DFT results

Q: What does r²SCAN with HSE06 band edges give for antisite aluminum on the lanthanum sublattice (AlLa) in LaAlO₃ (lanthanum aluminate) (space group Cmcm, orthorhombic) (site 8e at 0.33 0 0)?
A: The zero-phonon line energy E_ZPL for capture of an electron by the defect with charge +1 is 4.78 eV, the relaxation energy for electron capture in charge state +1 is 1.32 eV, the mean energy of the phonons coupled to electron capture by a center of charge +1 is 56 meV, the lower bound on the Huang–Rhys factor S for electron capture in charge state +1 is 23.6, the classical barrier for nonradiative electron capture in the +1 charge state is 2.26 eV and the peak photon energy emitted if electron capture by the +1 charge state is radiative is 3.46 eV.

Task: estimate the r²SCAN+rVV10 with HSE06 band edges result for antisite sulfur on the molybdenum sublattice (SMo) in MoSeS (molybdenum sulfide selenide) (space group P6̄m2, hexagonal) (site 1d at 1/3 2/3 0.5).
Answer: zero-phonon line energy E_ZPL for capture of an electron by the defect with charge +1 0.70 eV, relaxation energy for electron capture in charge state +1 0.07 eV, peak photon energy emitted if electron capture by the +1 charge state is radiative 0.63 eV and free-to-bound emission linewidth at 300 K (electron capture in charge state +1) 0.14 eV